Computed values

r2SCAN run on Mn2TiV3(PO4)6 (space group R3, rhombohedral) finished: unit cell volume (hexagonal axes) = 1318 Å³, number of formula units Z = 3